Computed values

tetragonal Mn$_{4}$Al$_{2}$B$_{4}$O$_{12}$Te [No. 121], transition: Néel | r2SCAN+U fit to orders | molecular-field Néel point (fit to ordered spin states): 37 K | Curie–Weiss temperature Θ$_{CW}$ from exchange parameters fitted to magnetic orderings: -78 K | spin-wave bandwidth (total-energy mapping method): 5 meV | magnon speed from a fit to the energies of magnetic configurations: 1.9 km/s